Formula, Symmetry, System, Functional, Result, expt.
Sr₃Y₂Si₃, "Pc, monoclinic", -, "a learned potential, harmonic, on a structure that the potential relaxed and DFT didn't", ratio of the lowest phonon gap's upper edge to its lower (1 if there is no gap) by a learned potential 1.07; zero-point energy by a learned potential 28.3 meV per atom; vibrational entropy at 298 K by a learned potential 289.6 J/(mol K), -
Sc₉Mo₈Re₃Ge₄Si₁₂, "Pm, monoclinic", element: Ge, "a learned potential, harmonic, on a structure that the potential relaxed and DFT didn't", ratio of the lowest phonon gap's upper edge to its lower (1 if there is no gap) by a learned potential 1.03; zero-point energy by a learned potential 46.7 meV per atom; vibrational entropy at 298 K by a learned potential 864 J/(mol K); mean frequency of Ge's vibrations by a learned potential 216 cm⁻¹; root-mean-square displacement of Ge along one axis at 298 K by a learned potential 0.060 Å, -
Ta₃W₂B₅, "Cmcm, orthorhombic", -, "a learned potential, harmonic, on a structure that the potential relaxed and DFT didn't", ratio of the lowest phonon gap's upper edge to its lower (1 if there is no gap) by a learned potential 2.06; zero-point energy by a learned potential 68.8 meV per atom; vibrational entropy at 298 K by a learned potential 192 J/(mol K), -
Cu₂CoSbO₅, "P2₁/c, monoclinic", -, "PET-OMat, harmonic, on a structure that the potential relaxed and DFT didn't", ratio of the lowest phonon gap's upper edge to its lower (1 if there is no gap) by a learned potential 1.04; zero-point energy by a learned potential 60.5 meV per atom; vibrational entropy at 298 K by a learned potential 199.8 J/(mol K), -
InTi4N5, R-3m, -, "PET-MAD, harmonic, on a structure that the potential relaxed and DFT didn't", ratio of the lowest phonon gap's upper edge to its lower (1 if there is no gap) by a learned potential 1.06; zero-point energy by a learned potential 69.0 meV per atom; vibrational entropy at 298 K by a learned potential 177 J/(mol K), -
Y₅Si₂, "C2/m, monoclinic", -, "PET-OMat, harmonic, on a structure that the potential relaxed and DFT didn't", ratio of the lowest phonon gap's upper edge to its lower (1 if there is no gap) by a learned potential 1.18; zero-point energy by a learned potential 26.6 meV per atom; vibrational entropy at 298 K by a learned potential 265.3 J/(mol K), -
Nb3InBi, P4/nmm, -, "PET-MAD, harmonic, on a structure that the potential relaxed and DFT didn't", ratio of the lowest phonon gap's upper edge to its lower (1 if there is no gap) by a learned potential 1; zero-point energy by a learned potential 24.3 meV per atom; vibrational entropy at 298 K by a learned potential 196.0 J/(mol K), -
YMoSbO₇, "P2/c, monoclinic", -, "PET-MAD, harmonic, on a structure that the potential relaxed and DFT didn't", ratio of the lowest phonon gap's upper edge to its lower (1 if there is no gap) by a learned potential 1.17; zero-point energy by a learned potential 70.3 meV per atom; vibrational entropy at 298 K by a learned potential 204 J/(mol K), -
Y₂RuO₆, "C2/c, monoclinic", -, "PET-OMat, harmonic, on a structure that the potential relaxed and DFT didn't", ratio of the lowest phonon gap's upper edge to its lower (1 if there is no gap) by a learned potential 1.05; zero-point energy by a learned potential 61.6 meV per atom; vibrational entropy at 298 K by a learned potential 191.7 J/(mol K), -
Ge₃MoN₃, "P1̄, triclinic", -, "PET-MAD, harmonic, on a structure that the potential relaxed and DFT didn't", ratio of the lowest phonon gap's upper edge to its lower (1 if there is no gap) by a learned potential 1.33; zero-point energy by a learned potential 69.9 meV per atom; vibrational entropy at 298 K by a learned potential 140.7 J/(mol K), -
K₂Ba₃Mg₂H₁₂, "R3̄m, rhombohedral", -, "a learned potential, harmonic, on a structure that the potential relaxed and DFT didn't", ratio of the lowest phonon gap's upper edge to its lower (1 if there is no gap) by a learned potential 1.27; zero-point energy by a learned potential 104.0 meV per atom; vibrational entropy at 298 K by a learned potential 336 J/(mol K), -
Pb₂TiO₆, "Pbcn, orthorhombic", -, "PET-MAD, harmonic, on a structure that the potential relaxed and DFT didn't", ratio of the lowest phonon gap's upper edge to its lower (1 if there is no gap) by a learned potential 1; zero-point energy by a learned potential 61.4 meV per atom; vibrational entropy at 298 K by a learned potential 191.7 J/(mol K), -
SrGe₇N₁₀, "Pc, monoclinic", element: Sr, "a learned potential, harmonic, on a structure that the potential relaxed and DFT didn't", ratio of the lowest phonon gap's upper edge to its lower (1 if there is no gap) by a learned potential 1.02; zero-point energy by a learned potential 84.1 meV per atom; vibrational entropy at 298 K by a learned potential 313 J/(mol K); mean frequency of Sr's vibrations by a learned potential 86 cm⁻¹, -
Sc₄Ni₂In₃Si, "Amm2, orthorhombic", -, "PET-OMat, harmonic, on a structure that the potential relaxed and DFT didn't", ratio of the lowest phonon gap's upper edge to its lower (1 if there is no gap) by a learned potential 1.06; zero-point energy by a learned potential 30.0 meV per atom; vibrational entropy at 298 K by a learned potential 349 J/(mol K), -
CsNa3TiS4, P-43m, -, "a learned potential, harmonic, on a structure that the potential relaxed and DFT didn't", ratio of the lowest phonon gap's upper edge to its lower (1 if there is no gap) by a learned potential 1.3; zero-point energy by a learned potential 34.4 meV per atom; vibrational entropy at 298 K by a learned potential 319.5 J/(mol K), -
PbLaNiNbO6, P-1, -, "a learned potential, harmonic, on a structure that the potential relaxed and DFT didn't", ratio of the lowest phonon gap's upper edge to its lower (1 if there is no gap) by a learned potential 1.06; zero-point energy by a learned potential 56.1 meV per atom; vibrational entropy at 298 K by a learned potential 245 J/(mol K), -
V₂W, "Fmmm, orthorhombic", -, "a learned potential, harmonic, on a structure that the potential relaxed and DFT didn't", ratio of the lowest phonon gap's upper edge to its lower (1 if there is no gap) by a learned potential 1; zero-point energy by a learned potential 36.8 meV per atom; vibrational entropy at 298 K by a learned potential 85.2 J/(mol K), -
Rb₁₁Ag₃O₅, "R3m, rhombohedral", -, "a learned potential, harmonic, on a structure that the potential relaxed and DFT didn't", ratio of the lowest phonon gap's upper edge to its lower (1 if there is no gap) by a learned potential 1; zero-point energy by a learned potential 21.9 meV per atom; vibrational entropy at 298 K by a learned potential 840 J/(mol K), -
Ti₃Ru₂Ir₃CuGe, "R3m, rhombohedral", element: Ge, "a learned potential, harmonic, on a structure that the potential relaxed and DFT didn't", ratio of the lowest phonon gap's upper edge to its lower (1 if there is no gap) by a learned potential 1.09; zero-point energy by a learned potential 36.6 meV per atom; vibrational entropy at 298 K by a learned potential 293 J/(mol K); mean frequency of Ge's vibrations by a learned potential 190 cm⁻¹; root-mean-square displacement of Ge along one axis at 298 K by a learned potential 0.062 Å, -
Sr₂₃BeHf₄O₃₂, "Cm, monoclinic", -, "a learned potential, harmonic, on a structure that the potential relaxed and DFT didn't", ratio of the lowest phonon gap's upper edge to its lower (1 if there is no gap) by a learned potential 1.03; zero-point energy by a learned potential 51.2 meV per atom; vibrational entropy at 298 K by a learned potential 1458 J/(mol K), -
Sc3SeS2, P63/mmc, -, "a learned potential, harmonic, on a structure that the potential relaxed and DFT didn't", ratio of the lowest phonon gap's upper edge to its lower (1 if there is no gap) by a learned potential 1.35; zero-point energy by a learned potential 40.2 meV per atom; vibrational entropy at 298 K by a learned potential 165.0 J/(mol K), -
Zn₂Ga₂O₅, "P2₁, monoclinic", -, "PET-MAD, harmonic, on a structure that the potential relaxed and DFT didn't", ratio of the lowest phonon gap's upper edge to its lower (1 if there is no gap) by a learned potential 1.02; zero-point energy by a learned potential 65.6 meV per atom; vibrational entropy at 298 K by a learned potential 170.1 J/(mol K), -
La₅YGe₄, "R3, rhombohedral", -, "PET-OMat, harmonic, on a structure that the potential relaxed and DFT didn't", ratio of the lowest phonon gap's upper edge to its lower (1 if there is no gap) by a learned potential 1; zero-point energy by a learned potential 19.4 meV per atom; vibrational entropy at 298 K by a learned potential 442 J/(mol K), -
NbCr4C3, R-3m, -, "a learned potential, harmonic, on a structure that the potential relaxed and DFT didn't", ratio of the lowest phonon gap's upper edge to its lower (1 if there is no gap) by a learned potential 1.62; zero-point energy by a learned potential 71.8 meV per atom; vibrational entropy at 298 K by a learned potential 137.6 J/(mol K), -
hafnium oxide (HfO₂), "P2₁/m, monoclinic", -, "PET-MAD, harmonic, on a structure that the potential relaxed and DFT didn't", ratio of the lowest phonon gap's upper edge to its lower (1 if there is no gap) by a learned potential 1; zero-point energy by a learned potential 69.5 meV per atom; vibrational entropy at 298 K by a learned potential 56.1 J/(mol K), "HfO2 (monoclinic, P21/c): standard entropy 59 J/(mol K)"
SrScZrN₃, "Imm2, orthorhombic", -, "PET-MAD, harmonic, on a structure that the potential relaxed and DFT didn't", ratio of the lowest phonon gap's upper edge to its lower (1 if there is no gap) by a learned potential 1; zero-point energy by a learned potential 59.7 meV per atom; vibrational entropy at 298 K by a learned potential 130.2 J/(mol K), -
Ca3SiSe5, P21/m, -, "PET-MAD, harmonic, on a structure that the potential relaxed and DFT didn't", ratio of the lowest phonon gap's upper edge to its lower (1 if there is no gap) by a learned potential 1.26; zero-point energy by a learned potential 31.7 meV per atom; vibrational entropy at 298 K by a learned potential 316.8 J/(mol K), -
MgAu₂S₂, "P4₁2₁2, tetragonal", -, "PET-MAD, harmonic, on a structure that the potential relaxed and DFT didn't", ratio of the lowest phonon gap's upper edge to its lower (1 if there is no gap) by a learned potential 1.16; zero-point energy by a learned potential 35.3 meV per atom; vibrational entropy at 298 K by a learned potential 187.0 J/(mol K), -
brownmillerite Sr₂In₂O₅, "Ima2, orthorhombic", -, "a learned potential, harmonic, on a structure that the potential relaxed and DFT didn't", ratio of the lowest phonon gap's upper edge to its lower (1 if there is no gap) by a learned potential 1.05; zero-point energy by a learned potential 52.9 meV per atom; vibrational entropy at 298 K by a learned potential 223.2 J/(mol K), -
anatase titanium dioxide (TiO2), -, -, "a learned potential, harmonic, on a structure that the potential relaxed and DFT didn't", ratio of the lowest phonon gap's upper edge to its lower (1 if there is no gap) by a learned potential 1; zero-point energy by a learned potential 74.1 meV per atom; vibrational entropy at 298 K by a learned potential 49.8 J/(mol K), "standard entropy 50 J/(mol K) (anatase, 298.15 K)"
Ca2LaGaS5, Pnma, -, "PET-MAD, harmonic, on a structure that the potential relaxed and DFT didn't", ratio of the lowest phonon gap's upper edge to its lower (1 if there is no gap) by a learned potential 1; zero-point energy by a learned potential 35.3 meV per atom; vibrational entropy at 298 K by a learned potential 279.0 J/(mol K), -
La₂MgPtSe₅, "Pnma, orthorhombic", -, "PET-MAD, harmonic, on a structure that the potential relaxed and DFT didn't", ratio of the lowest phonon gap's upper edge to its lower (1 if there is no gap) by a learned potential 1; zero-point energy by a learned potential 24.4 meV per atom; vibrational entropy at 298 K by a learned potential 351.9 J/(mol K), -